Compound & Space group & Functional & Result \\
\hline
orthorhombic ZrTi$_{2}$N$_{3}$ & Immm, No. 71 & PBE & cell volume V 126.1 Å³; number of formula units Z 2 \\
c-BP & - & HSE06 & cell volume V 92.64 Å³; number of formula units Z 4 \\
NiNb2O6 & Pbcn & PBE0 & cell volume V (36 atoms) 401.0 Å³; volume per atom 11.14 Å³ \\
rhombohedral PbZn$_{4}$S$_{4}$Te & R3m, No. 160 & PBEsol & cell volume V (hexagonal axes, Z = 3) 698.9 Å³ \\